DFT results

| compound | functional | work of separation [J m⁻²] | d_min (film–substrate) [Å] | interface dipole barrier [eV] |
|---|---|---|---|---|
| Ba₂MgWO₆(100)/Ba₃TiS₅(001) stack | r2SCAN+rVV10 | 1.72 | 2.43 | -0.530 |
| K₂PdCl₄(100)/BaCu₂S₂(101) stack | r2SCAN+rVV10 | 0.49 | 2.79 | -1.27 |